Simulation summary

According to r²SCAN, hexagonal CaIr₃Si₂ (calcium iridium silicide) (P6/mmm) has an elastic stiffness constant C11 of 323 GPa, an elastic stiffness constant C12 of 86.0 GPa, an elastic stiffness constant C13 of 155 GPa, an elastic stiffness constant C33 of 376 GPa and an elastic stiffness constant C44 of 109 GPa.
At the r2SCAN+rVV10 level, monoclinic AgVTe₄ (silver vanadium telluride) (C2/m) shows an elastic stiffness constant C46 of 7.3 GPa.
According to r²SCAN, post-perovskite magnesium metasilicate has an elastic stiffness constant C11 of 629 GPa, an elastic stiffness constant C12 of 39.7 GPa, an elastic stiffness constant C13 of 84.5 GPa, an elastic stiffness constant C22 of 437 GPa, an elastic stiffness constant C23 of 109 GPa and an elastic stiffness constant C33 of 505 GPa.
At the r²SCAN level, triclinic Cu₄Au₃Zn₂ intermetallic (P-1) shows an elastic stiffness constant C11 of 204 GPa, an elastic stiffness constant C12 of 134 GPa, an elastic stiffness constant C13 of 103 GPa, an elastic stiffness constant C22 of 196 GPa, an elastic stiffness constant C23 of 120 GPa and an elastic stiffness constant C33 of 213 GPa.
At the r2SCAN+rVV10 level, monoclinic Mg(NO₃)₂·2H₂O (P2₁/c) shows an elastic stiffness constant C44 of 23.8 GPa, an elastic stiffness constant C55 of 26.4 GPa, an elastic stiffness constant C66 of 14.4 GPa, an elastic stiffness constant C15 of 5.2 GPa, an elastic stiffness constant C25 of -0.9 GPa and an elastic stiffness constant C35 of 2.4 GPa.
At the r²SCAN level, cubic TaRh₂Cu intermetallic (Fm-3m) shows an elastic stiffness constant C11 of 273 GPa, an elastic stiffness constant C12 of 237 GPa and an elastic stiffness constant C44 of 130 GPa.
According to r2SCAN+U, triclinic ZnVP₂O₇ (P-1) has an elastic stiffness constant C11 of 202 GPa, an elastic stiffness constant C12 of 42.3 GPa, an elastic stiffness constant C13 of 44.6 GPa, an elastic stiffness constant C22 of 186 GPa, an elastic stiffness constant C23 of 46.1 GPa and an elastic stiffness constant C33 of 160 GPa.
At the r²SCAN level, trigonal KNiAu₃(CN)₆ (P312) shows an elastic stiffness constant C11 of 36.6 GPa, an elastic stiffness constant C12 of 20.6 GPa, an elastic stiffness constant C13 of 56.2 GPa, an elastic stiffness constant C33 of 157 GPa, an elastic stiffness constant C44 of 29.8 GPa and an elastic stiffness constant C15 of 11.7 GPa.
At the r2SCAN+U level, monoclinic Ba₂FeAs₂O₆ (C2/m) shows an elastic stiffness constant C46 of 0.8 GPa.
According to r2SCAN+rVV10, RbSbSe2 (P-1) has an elastic stiffness constant C45 of 0.8 GPa, an elastic stiffness constant C46 of -0.4 GPa and an elastic stiffness constant C56 of -0.4 GPa.
At the r²SCAN level, tetragonal YNiIrSi₂ (yttrium nickel iridium silicide) (I-4m2) shows an elastic stiffness constant C11 of 264 GPa, an elastic stiffness constant C12 of 90.4 GPa, an elastic stiffness constant C13 of 117 GPa, an elastic stiffness constant C33 of 278 GPa, an elastic stiffness constant C44 of 102 GPa and an elastic stiffness constant C66 of 76.1 GPa.
According to r²SCAN, CuCrO4 (C2/c) has an elastic stiffness constant C46 of -1.1 GPa.
At the r²SCAN level, monoclinic Sc₆GeAs₃S₂ (C2/m) shows an elastic stiffness constant C44 of 83.2 GPa, an elastic stiffness constant C55 of 56.4 GPa, an elastic stiffness constant C66 of 52.4 GPa, an elastic stiffness constant C15 of 15.4 GPa, an elastic stiffness constant C25 of -8.7 GPa and an elastic stiffness constant C35 of -5.1 GPa.
According to r²SCAN, rhombohedral Rb₃Sc(OH)₆ (R-3c) has an elastic stiffness constant C11 of 52.4 GPa, an elastic stiffness constant C12 of 25.5 GPa, an elastic stiffness constant C13 of 13.4 GPa, an elastic stiffness constant C33 of 37.7 GPa, an elastic stiffness constant C44 of 10.5 GPa and an elastic stiffness constant C14 of -3.4 GPa.
At the r²SCAN level, monoclinic Y₆BS₅ (C2/m) shows an elastic stiffness constant C46 of 21.5 GPa.
At the r²SCAN level, tetragonal ordered Ba₀.₀₆₂₅Sr₀.₈₇₅Ca₀.₀₆₂₅ (P4/mmm) shows an elastic stiffness constant C11 of 12.6 GPa, an elastic stiffness constant C12 of 10.2 GPa, an elastic stiffness constant C13 of 9.7 GPa, an elastic stiffness constant C33 of 11.2 GPa, an elastic stiffness constant C44 of 10.8 GPa and an elastic stiffness constant C66 of 11.8 GPa.